Crystal; Space group; Theory; Result
K3GaSe3; P2_1/c, No. 14; PET-OMat-S (machine-learned potential); "cell volume 922.1 Å³; number of atoms in the cell 28; volume per atom 32.93 Å³"
MgMoN2; P63/mmc; hybrid DFT (HSE06); "unit cell volume 76.00 Å³; number of formula units Z 2"
V4GaGeC2; P-6m2, No. 187; DFT (r2SCAN); "unit cell volume (8 atoms) 94.00 Å³; volume per atom 11.75 Å³"
C3H5N2O4PZn; P21/c; r²SCAN+rVV10; "unit cell volume 661.1 Å³; number of formula units Z 4; volume per atom 10.33 Å³"
SrCu2O3; Cmmm; r²SCAN+U; volume of the conventional unit cell (12 atoms) 158.6 Å³
TiV2CrN4; P2/m, No. 10; MACE-MPA-0 (machine-learned potential); "volume of the unit cell 69.36 Å³; number of atoms in the cell 8; volume per atom 8.670 Å³"
Ba2In7Al; P-4m2, No. 115; DFT (r2SCAN); unit cell volume (10 atoms) 294.4 Å³
GaInAl2O6; P-3m1, No. 164; hybrid DFT (HSE06); conventional cell volume (10 atoms) 101.5 Å³
Cu2ZnSnS4; P4mm; DFT-LDA; "volume of the unit cell 150.7 Å³; number of formula units Z 1"
KZn3InO5; P21/m; DFT (r2SCAN); unit cell volume (20 atoms) 249.6 Å³
NiCuIn; P3m1, No. 156; DFT (PBE); unit cell volume (Z = 2) 88.55 Å³
Li2Sr2O3; I213; hybrid DFT (HSE06); unit cell volume (Z = 4) 439.9 Å³
ScNb3O6; P6_3/mcm, No. 193; r²SCANh; "cell volume V 235.6 Å³; number of atoms in the cell 20"
CsTa5W4Si18N36; P-6; DFT (PBEsol); unit cell volume (64 atoms) 861.4 Å³
WMoGe4; P4/mmm; PET-OMat-S (machine-learned potential); "conventional cell volume 92.46 Å³; number of formula units Z 1"
Mg6Ag5Sn; Immm, No. 71; DFT (r2SCAN); "conventional cell volume 451.7 Å³; number of atoms in the cell 24; volume per atom 18.82 Å³"